Q: What does r²SCAN give for the (103) surface of ScRh2In (I4/mmm)?
A: The surface energy is 1.77 J/m².